ErO4Sb (P21/c) was studied in HSE06 (remark: 4f levels left out), where its calculated minimum vertical gap between the valence and conduction bands equals 4.43 eV, its calculated Eg (with SOC) equals 4.31 eV and its calculated min. direct gap (incl. SOC) equals 4.42 eV.

Within HSE06, AsCaIO2 (P21/m) is found to have a calculated minimum vertical gap between the valence and conduction bands of 4.35 eV, a calculated Eg (with SOC) of 3.56 eV and a calculated min. direct gap (incl. SOC) of 4.22 eV.

Cr2O4Si (Fddd) was studied in HSE06, where its calculated minimum vertical gap between the valence and conduction bands equals 3.98 eV, its density ρ equals 4.17 g/cm³ and its E_compound − E_competing phases equals 49 meV per atom.

Within RPBE, AgCs2F4 (Cmce) is found to have a calculated minimum vertical gap between the valence and conduction bands of 1.49 eV.